MnIr$_3$Pd in Imm2; PBEsol (remark: not the ground state); unit-cell volume (10 atoms) 135.7 Å³
HfTa2Al2 in P4/mbm; MACE-MPA-0 (machine-learned potential); unit-cell volume 176.0 Å³; number of atoms in the cell 10